{"formula": "La2FeC4", "sg": "Ibam", "xc": "DFT (r2SCAN)", "single-crystal elastic constant C11 [GPa]": 183, "single-crystal elastic constant C12 [GPa]": 93.5, "single-crystal elastic constant C13 [GPa]": 51.9, "single-crystal elastic constant C22 [GPa]": 164, "single-crystal elastic constant C23 [GPa]": 46.2, "single-crystal elastic constant C33 [GPa]": 213}
{"formula": "Au4InBi2Sb", "sg": "I4/mmm, #139", "xc": "r²SCAN+rVV10", "single-crystal elastic constant C11 [GPa]": 174, "single-crystal elastic constant C12 [GPa]": 41.1, "single-crystal elastic constant C13 [GPa]": 42.3, "single-crystal elastic constant C33 [GPa]": 173, "single-crystal elastic constant C44 [GPa]": 4.7, "single-crystal elastic constant C66 [GPa]": 1.3}